| Crystal | Symmetry | System | Method | Remark | Emission width at 300 K (electron capture at charge 0) [eV] |
|---|---|---|---|---|---|
| SrZn₂(AsO₄)₂ | P2₁/c | Li-for-Zn substitution, site 4e at 0.43 0.07 0.72 | r²SCAN with HSE06 band edges | further charges may be stable | 0.74 |